Computed values

MoAlB MAB phase [Cmcm]
functional: PBEsol, quasi-harmonic to first order, at constant pressure, with the electrons' part, if any
isobaric heat capacity Cp at 300 K (PBEsol): 58.5 J/(mol K)